Simulation summary

Formula; Space group; Case; Theory; Result
Ga₂CuPd₄Mn; P4/mmm, no. 123; -; r2SCAN meta-GGA; average volume per atom 14.2 Å³/atom
Sr₃PBr₃; Pm3̄m, no. 221; fixed Ca₃PBr₃ cell; HSE06 hybrid DFT; calculated minimum direct band gap 1.884 eV